{"formula": "Ag3BO3", "sg": "R-3c", "xc": "HSE06 hybrid DFT", "unit cell volume (hexagonal axes) [Å³]": 1186, "number of formula units Z": 12, "volume per atom [Å³]": 14.12}
{"formula": "La2MnPtO6", "sg": "P21/c", "xc": "PBE+U", "unit cell volume (20 atoms) [Å³]": 265.8}